Calculated properties

We ran HSE06 on Gd₂PbSe₄ (P2/m, #10) and found that its phonon mean free path at 50% cumulative lattice thermal conductivity at 300 K (BTE, HSE06) is 9.4 nm and its relative weight of the four-phonon channel in the scattering of phonons that carry heat, from HSE06-based Boltzmann transport at 300 K is 16.4 %.